Calculated properties

We ran r²SCAN on the (1 1 0) surface plane of cubic Ta$_4$Co$_2$N (space group Fd$\bar{3}$m, #227) and found that its specific surface energy is 3.03 J m-2.